We ran r²SCAN on Zn2Y5Sb (space group I4/mcm) (remark: metallic, and in good metals electrons carry most of the heat) and found that its K/G is 1.72, its longitudinal wave speed cL is 4.42 km/s, its transverse speed of sound is 2.53 km/s, its average speed of sound is 2.81 km/s, its θ_Debye is 282 K and its minimum lattice thermal conductivity κ_min is 0.60 W m-1 K-1.